Formula  Symmetry  System  Theory  Remark  Result
SrNbVO6  P3  electrons  HSE06 + spin-orbit coupling  The electrons are so heavy that they may hop rather than move in bands, which the calculation assumes  maximum PF/τ at 300 K 14 ×10¹⁰ W/(m K² s); maximum PF/τ at 600 K 12 ×10¹⁰ W/(m K² s); maximum PF/τ at 900 K 9.9 ×10¹⁰ W/(m K² s)
Sc4CNSe2  P2/m, no. 10  -  r2SCAN  metallic, and in good metals electrons carry most of the heat  B/G 1.42; longitudinal sound velocity 7.23 km/s; transverse speed of sound 4.36 km/s; average sound velocity 4.82 km/s; Debye characteristic temperature 571 K; minimum lattice thermal conductivity 1.4 W/m·K
Sn8Si7C  R3m, no. 160  -  PBEsol  -  formation energy 0.31 eV/atom
CsSmCdSe3  Cmcm  -  revPBE  -  formation energy -1.35 eV/atom
TlU(AsO4)2  P-3m1  -  HSE06  -  calculated E_gap 3.63 eV
ThCr2Si2-type BaRh2As2  I4/mmm  (103) surface, ending in Rh over As  r2SCAN  -  direction-averaged surface stress (tensile positive) -0.4 N/m
Sc4ZrNi  P4/mmm, no. 123  -  r2SCAN  -  CIELAB lightness 74; CIELAB a* 2; CIELAB b* 4; CIELAB chroma C* 4
ScRuPtIn  F-43m, no. 216  -  HSE06  -  calculated band gap including spin-orbit coupling 0.00 eV
rhombohedral LaGaO3  R-3c, no. 167  antisite Ga on the La sublattice (Ga_{La})  r²SCAN with HSE06 band edges  -  charge-state transition level (+1/0) referenced to the VBM 0.98 eV; charge-state transition level (+1/0) under the CBM 4.49 eV; charge-state transition level (0/-2) referenced to the VBM 3.36 eV; charge-state transition level (0/-2) under the CBM 2.11 eV
Pd3Cu2Zn4  C2/m, no. 12  -  r2SCAN  -  ρλ figure of merit along the worst transport axis 12.5 ×10⁻¹⁶ Ω m²
Rb2CuPdF6  I4/mmm, no. 139  -  HSE06  -  calculated direct band gap 3.48 eV
Pd12PtCu3  P4/mmm, no. 123  -  r2SCAN  -  ρλ figure of merit along the worst transport axis 11.3 ×10⁻¹⁶ Ω m²; spin polarisation of the current 25 %
Li4Al3Ge3O12Cl sodalite  -  -  r2SCAN  -  largest linear electro-optic coefficient 0.57 pm/V; maximum electro-optic figure of merit n³r 2.27 pm/V; max. EO figure of merit n³r/εr (εr parallel to the field) 0.42 pm/V; optical refractive index 1.583
Li2Cd(CN2)2  P-3m1  -  HSE06  -  magnetic moment 0.00 μB/atom
Ba2AgAu6Ga  R-3m, no. 166  -  r2SCAN  -  density of states at the Fermi level 0.40 per eV per atom
orthorhombic KNbO3  -  -  r2SCAN  -  K 3p orbital occupancy per atom 6.0; potassium 3p band centre (filled states only, valence band top at zero) -11.17 eV; Nb 4d orbital occupancy per atom 2.6; niobium 4d band centre (filled states only, valence band top at zero) -3.54 eV; O 2p orbital occupancy per atom 4.9; oxygen 2p band centre (filled states only, valence band top at zero) -2.20 eV